vanadium(IV) oxide in Pnma | DFT-PBE | net moment per formula unit 0.99 μB
MgHgCd2S4 in I-42m | r2SCAN+rVV10 | magnetic moment 0.00 μB/formula unit
NiTiTeO6 in P4_2nm | r2SCAN+U | total magnetic moment per formula unit 0.00 μB
Ru2Co3Ni5Ag6 in P1 | DFT-r2SCAN (remark: another spin order may be lower) | magnetic moment 12.84 μB/formula unit
MgCd3Te4 in Amm2 | HSEsol | magnetic moment per formula unit 0.00 μB
Ba4HfO6 in R-3c | DFT-HSE06 | net magnetic moment 0.00 μB/formula unit
CuCrS2 in R3m | DFT-PBEsol (remark: other calculations of this phase find no net moment) | magnetic moment per formula unit 3.0 μB
1T-chromium disulfide | MS1 | total magnetic moment 2.19 μB per formula unit
FeCoB in Fmmm | DFT-r2SCAN | magnetic moment per formula unit 3.56 μB
ZnSbAsO6 in P4_2nm | DFT-r2SCAN | net magnetic moment 0.00 μB per formula unit
EuH2B2O3 in P321 | DFT-r2SCAN | magnetic moment 7.00 μB/formula unit
Zr3Ti3Si2B in P-62m | DFT-PBE | net moment per formula unit 0.00 μB